| crystal | symmetry | system | method | remark | surface energy [J/m2] |
|---|---|---|---|---|---|
| Mn3CoGe2 | P-6m2 | (10-13) slab | r²SCAN | - | 1.2 |
| LaSnO | P4/nmm | (100) surface, 8.1 Å film | LDA | doubtful: it includes the strain energy of another functional's geometry | 0.7 |
| ZrTi2O6 | P1 | (11-3) slab | r²SCAN | - | 1.2 |
| BaCdPo2 | Pnma | (103) slab | r2SCAN+rVV10 | perhaps lowered by a distortion | 0.5 |
| Ti3Co3GaGe2 | P-62m | (10-11) surface | r²SCAN | - | 2.1 |
| Pb2PdBr6 | P21/c | (111) slab, outermost layer Br, subsurface Br and Br | r2SCAN+rVV10 | - | 0.2 |
| Ag2TeSe3 | Cc | (11-2) slab | r2SCAN+rVV10 | - | 0.5 |
| LaRuSi2 | P21/m | (10-1) surface, ending in La over Ru | r²SCAN | - | 1.6 |
| Ba7Ir6O19 | C2/m | (111) slab | r²SCAN | - | 0.8 |
| SrScIn | P4/nmm | (100) slab, film 4.9 angstroms in thickness | r2SCAN+SOC | - | 0.8 |
| Ge5Te6 | C2/m | (010) slab | r²SCAN | - | 0.1 |
| LaRhPdSi2 | I-4m2 | (104) slab | r²SCAN | - | 1.3 |
| MnCoB2 | Pmc21 | (010) slab, film 11.9 angstroms in thickness | GGA-PBEsol | - | 3.5 |
| Hf4GaGe | I422 | (111) surface | r²SCAN | - | 2.1 |
| La2BiN | P4/nmm | (101) slab, outermost layer La, subsurface N | r2SCAN+rVV10 | - | 1.2 |
| CuAt | F-43m | (100) slab | r2SCAN+rVV10 | - | 0.2 |
| UReC2 | Pnma | (100) slab, outermost layer URe, subsurface C | r²SCAN | - | 2.9 |
| Ru2PtGa3 | Cmmm | (010) surface, 12.7 Å film | MACE-MPA-0 (machine-learned potential) | - | 1.4 |
| CaY2O4 | Fd-3m | (100) slab | r²SCAN | may be polar | 1.6 |
| PbBi2Nb2O9 | I4/mmm | (101) surface | r²SCAN | perhaps lowered by a distortion | 0.7 |
| W5B4C3 | P-6m2 | (20-21) slab | r²SCAN | - | 3.8 |
| BaAg2SiS4 | I222 | (010) slab | r²SCAN | - | 0.3 |
| In2Ti5N3 | R-3m | (01-18) surface | GGA-PBEsol | - | 1.8 |
| rhombohedral perovskite potassium metaniobate | - | (10-10) slab | r²SCAN | - | 0.9 |
| Zr3CN2 | P-3m1 | (10-11) slab, outermost layer a half-occupied layer of Zr, subsurface N, Zr and C | r²SCAN | - | 2.2 |
| potassium iron disulfide (KFeS2) | C2/c | (10-1) slab | r²SCAN | - | 0.4 |
| ThMn2Co3 | P6/mmm | (11-20) slab | r²SCAN | - | 1.8 |
| Sc2Ga4O9 | P-3c1 | (11-22) surface | r²SCAN | - | 1.3 |
| Co2ZnSi | Fm-3m | (110) slab, film 5.9 angstroms in thickness | r²SCAN | - | 1.9 |
| TbMoO4F | P21/c | (10-2) surface, ending in O over F and 2 O | r²SCAN | - | 0.5 |
| Ti4Ir2B3C2 | P-3m1 | (0001) slab | r²SCAN | - | 2.1 |
| Sc2SbTe | R-3m | (10-14) slab | r2SCAN+rVV10 | - | 0.7 |